DFT results

1. WRuIr2 (Ama2): r2SCAN meta-GGA tungsten electric field gradient (V$_{zz}$) -7.58 ×10²¹ V/m², ruthenium electric field gradient (V$_{zz}$) -4.73 ×10²¹ V/m², EFG asymmetry parameter η at the Ru site 0.05, absolute value of eQV_zz/h at the ruthenium nucleus 52.7 MHz, highest pure quadrupole resonance frequency of ruthenium 15.8 MHz
2. ZrSn$_2$S$_2$Se$_4$ (C2/m), at a pressure of 2 GPa: r2SCAN+D3(BJ) (remark: without LO-TO splitting) highest optical phonon frequency at Γ 316 1/cm